| compound | symmetry | theory | result |
|---|---|---|---|
| Nb4VW3 | Cmmm | DFT (PBEsol) | volume of the conventional unit cell (Z = 2) 258.2 Å³ |
| filled skutterudite Fe4NaSb12 | - | DFT (PBEsol) | volume of the unit cell (Z = 2) 747.1 Å³ |
| tetragonal Ni(VO)2(PO4)2·4H2O | I4/m | r²SCAN+U | unit cell volume (54 atoms) 517.9 Å³ |
| hexagonal FeZr6Te2 | P-62m | SevenNet-0 (machine-learned potential) | volume of the conventional unit cell 192.8 Å³; number of formula units Z 1 |
| monoclinic ordered Ga0.25Al0.75As0.5P0.5 | Pm | DFT (PBEsol) | cell volume V 172.6 Å³; number of atoms in the cell 8 |
| orthorhombic BaGeOS2 | P212121 | DFT (PBE) | volume of the unit cell 530.6 Å³; number of atoms in the cell 20; volume per atom 26.53 Å³ |
| TaVC2 | P-6 | WC | cell volume V (Z = 3) 126.2 Å³; volume per atom 10.52 Å³ |
| rhombohedral GeTiO3 | R-3 | rev-vdW-DF2 | volume of the conventional unit cell (hexagonal axes) 422.9 Å³; number of formula units Z 6 |
| orthorhombic Hg2CdSe3 | Imm2 | MACE-MPA-0 (machine-learned potential) | unit-cell volume (12 atoms) 370.1 Å³; volume per atom 30.84 Å³ |
| orthorhombic CaGe | Pnma | r2SCAN meta-GGA | unit cell volume (Z = 4) 196.6 Å³ |
| rhombohedral NbSc3N4 | R-3m | r2SCAN meta-GGA | unit cell volume (hexagonal axes, Z = 6) 529.9 Å³; volume per atom 11.04 Å³ |
| HgZn2Se3 | Cc | DFT (PBEsol) | unit-cell volume (24 atoms) 582.5 Å³; volume per atom 24.27 Å³ |